Computed values

Formula, Space group, Case, Theory, Result
C8H8BrNO4S, P-1, -, r2SCAN+rVV10, formation energy from the elements -0.36 eV per atom
AgCu5, P4/mmm, +1.5% uniaxial strain along [110], HSE06, minimum optical phonon frequency ω_min at the Γ point (imaginary modes negative) 70.09 cm^-1